First-principles data

Li2RuO3 [C2/m] by r²SCAN -> largest spin moment within a sphere 0.58 μB
Cu2Sb-type MnAlGe [P4/nmm] by r²SCAN -> net moment 0.80 μB per atom [measured: saturation moment per atom = 0.567 μB (Cu2Sb type)]
orthorhombic CdRbCl3 [Pnma, No. 62], silver incorporated on the cadmium sublattice by r2SCAN+rVV10 with HSE06 band edges -> transition level above valence band (+1/0) 0.84 eV, transition level below conduction band (+1/0) 4.28 eV, transition level above valence band (0/-1) 2.13 eV, transition level below conduction band (0/-1) 2.99 eV
monoclinic U6CN5 [C2/m, No. 12] by r²SCAN -> nearest neighbours (U–N) 2.45 Å, nearest neighbours (U–C) 2.48 Å
AuSn4Sb [R-3m] by r²SCAN -> density 7.817 g/cm³, mean distance to the nearest neighbour 2.946 Å, lattice constant a 4.322 Å, lattice constant c 31.27 Å, mean distance from Sn to its 3 nearest neighbours 2.946 Å
hexagonal LaGe3 [P6_3/mmc, No. 194] by r²SCAN -> permittivity at 633 nm (ε1) 1.2, permittivity at 633 nm (ε2) 26
tetragonal BiOI(001)/cubic BaO(100) interface by r2SCAN+rVV10 -> work of separation 0.310 J/m², shortest distance across 3.92 Å, interface dipole 0.584 eV
monoclinic ZrHf2Ca3N6 [C2/m, No. 12] by r²SCAN -> energy above hull 1 meV/atom, cohesive energy 6.25 eV/atom, density 6.90 g/cm³, formation energy with spin-orbit coupling -1.799 eV/atom